DFT results

Within rVV10, AuSTe₂ in Cm is found to have a unit cell volume of 219.8 Å³ and a number of formula units Z of 2.
Within HSE, Cd$_{5}$STe$_{4}$ in Cm is found to have a unit cell volume (20 atoms) of 662.3 Å³.